First-principles data

Calculations on HgZnGe2Sb4 in I-4 with r²SCAN+rVV10 yield a compression modulus of 53 GPa.

Calculations on Na3BrI2 in Cm (P1 order) with PET-OMat-S (machine-learned potential) yield a shear sound speed (polycrystalline) of 0.896 km s⁻¹ and a Debye temperature from elastic constants of 86.68 K.

Calculations on Ca2ZrTiO6 in P21/c with DFT (r2SCAN) yield a m_e* of 1.20 m₀.

Calculations on ScAuS2 in R3m with DFT (PBEsol) yield a heat of formation of -1.13 eV/atom.

Calculations on Zr2PS2 in R-3m with DFT (r2SCAN) yield a magnetic moment per atom of 0.00 μB per atom.

With DFT (r2SCAN), we obtain for Sc2VAuN in P4/mmm an interband part of Im ε(ω) at a photon energy of 0.5 eV of 55, an interband part of Im ε(ω) at a photon energy of 0.75 eV of 30, an interband part of Im ε(ω) at a photon energy of 1 eV of 21, an interband part of Im ε(ω) at a photon energy of 1.25 eV of 23, an interband part of Im ε(ω) at a photon energy of 1.5 eV of 22 and an interband part of Im ε(ω) at a photon energy of 2 eV of 16.

Calculations on AgMn3O8 in C2/m with r²SCAN+U yield a heat of formation of -1.18 eV/atom.

With DFT (PBEsol), we obtain for NiPt3Sn4 in P-3m1 an average volume per atom of 19.2 Å³/atom.

Calculations on electrons in Cu2ZnSiTeSe3 in Cm with HSE06 + SOC yield a maximum power factor per unit relaxation time (PF/τ) for Seebeck magnitudes ≥ 100 μV/K at 300 K of 3.1 ×10¹⁰ W/(m K² s), a maximum power factor per unit relaxation time (PF/τ) for Seebeck magnitudes ≥ 100 μV/K at 600 K of 11 ×10¹⁰ W/(m K² s) and a maximum power factor per unit relaxation time (PF/τ) for Seebeck magnitudes ≥ 100 μV/K at 900 K of 25 ×10¹⁰ W/(m K² s).

Calculations on Sr2PtZnN in P21/m with DFT (r2SCAN) yield a compression modulus of 57 GPa.

Calculations on Fm-3m Pt(110) on Cmce BaSiN2(010) with r²SCAN+rVV10 (remark: this method failed a lab check: work of separation) yield a work of separation of 1.24 J/m^2.

With r²SCAN+rVV10 with HSE06 band edges, we obtain for the MoO3(100)/NaInS2(10-14) heterojunction a VBO (MoO3 relative to NaInS2) of -2.72 eV and a CBO (MoO3 relative to NaInS2) of -2.32 eV.

Calculations on holes in RbPaF6 in Cmme with HSE06 + SOC (remark: The holes are so heavy that they may hop rather than move in bands, which the calculation assumes) yield a 300 K Seebeck coefficient when doped to 1e+18 carriers per cubic centimeter of 773 μV/K, a 300 K Seebeck coefficient when doped to 1e+19 carriers per cubic centimeter of 575 μV/K, a 300 K Seebeck coefficient when doped to 1e+20 carriers per cubic centimeter of 376 μV/K and a 300 K Seebeck coefficient when doped to 1e+21 carriers per cubic centimeter of 178 μV/K.

Calculations on C8H6FKO3 in P21/c with hybrid DFT (HSE06) yield a calculated band gap E_g of 4.62 eV.

Calculations on beta-SrGe(PO4)2 with DFT (r2SCAN) yield a ν of the strongest IR band of 959 cm^-1, an absolute infrared intensity of the most intense band of 2221 km/mol, a total IR intensity of 8760 km/mol and a highest LO frequency of the IR-active modes of 1228 cm^-1.

Calculations on n-type conduction in arsenic(V) sulfide (As2S5) in C2/c with HSE06 + SOC yield a (S²σ/τ)_max at T = 300 K of 17 ×10¹⁰ W/(m K² s), a (S²σ/τ)_max at T = 600 K of 33 ×10¹⁰ W/(m K² s) and a (S²σ/τ)_max at T = 900 K of 45 ×10¹⁰ W/(m K² s).

Calculations on SrTiO2 in Cmcm with r²SCAN+U yield a calculated minimum direct energy gap of 0.73 eV.

With DFT (r2SCAN), we obtain for Ni2PdSe4 in Fd-3m a compression modulus of 99 GPa.

Calculations on Ni9CdIn2 in P-3m1 (in the unit cell of Pt9CdIn2) with DFT (r2SCAN) yield a calculated band gap E_g of 0.00 eV.

Calculations on CaNi2AsN in Cmcm with DFT (r2SCAN) yield a n(Ni 3d) per atom summed over filled states of 8.7, an occupied Ni 3d band centre relative to E_F of -2.55 eV, a n(As 4s) per atom summed over filled states of 1.7, an occupied As 4s band centre relative to E_F of -12.33 eV, a n(As 4p) per atom summed over filled states of 4.0 and an occupied As 4p band centre relative to E_F of -4.55 eV.

With hybrid DFT (HSE06), we obtain for Ba5Sb2OTe in P4/mmm a C33 of 59.96 GPa, a C44 of 15.74 GPa, a Hill-averaged Poisson ratio of 0.257, a polycrystalline longitudinal elastic wave velocity v_l of 3.443 km s⁻¹, a shear sound speed (polycrystalline) of 1.969 km s⁻¹ and a Debye temperature from elastic constants of 192.9 K.

Calculations on HfO2 in Pca21 with MACE-MPA-0 (machine-learned potential) yield a lowest q = 0 optical phonon frequency ν_opt (minus sign if imaginary) of 110.3 cm^-1.

Calculations on lithium iron(III) pyrophosphate (LiFeP2O7) in P21 with r²SCAN+U yield a phonon contribution to the Helmholtz free energy (T = 50 K) of 94 meV per atom, a phonon contribution to the Helmholtz free energy (T = 100 K) of 93 meV per atom, a phonon contribution to the Helmholtz free energy (T = 200 K) of 87 meV per atom, a phonon contribution to the Helmholtz free energy (T = 298 K) of 74 meV per atom, a phonon contribution to the Helmholtz free energy (T = 600 K) of 6 meV per atom and a phonon contribution to the Helmholtz free energy (T = 1000 K) of -136 meV per atom.

Calculations on Ti5Te in P-62m with DFT (r2SCAN) yield an interband part of Im ε(ω) at a photon energy of 3 eV of 19 and an interband part of Im ε(ω) at a photon energy of 5 eV of 6.2.